Simulation summary

HgZn₁₅Ga₈O₁₆N₈ [#1] was studied in B3LYP, where its unit cell volume equals 591.4 Å³ and its number of formula units Z equals 1.